Formula  Symmetry  Method  Result
Bi(TeO₃)F  Pca2₁  r2SCAN meta-GGA  refractive index na (E ∥ a) 2.180; refractive index for polarisation parallel to the b-axis 2.166; refractive index for light polarized along the c axis 2.090
ordered AgAlSe₁.₅S₀.₅  C2  r2SCAN meta-GGA  index of refraction (polarization at polar angle 75° from z, azimuth 0° from x) 2.379; index of refraction (polarization at polar angle 15° from z, azimuth 180° from x) 2.445; refractive index for polarisation parallel to the b-axis 2.459
Na₂ZnSi₂O₆  Fdd2  r2SCAN meta-GGA  refractive index na (E ∥ a) 1.581; refractive index for polarisation parallel to the b-axis 1.579; refractive index for light polarized along the c axis 1.586
Ca₃GeS₄  Pmm2  r2SCAN meta-GGA  refractive index na (E ∥ a) 2.788; refractive index for polarisation parallel to the b-axis 2.437; refractive index for light polarized along the c axis 2.557